r2SCAN gives TiTaNi6 (space group No. 187) a cell volume of 93.68 Å³ and a number of atoms in the cell of 8.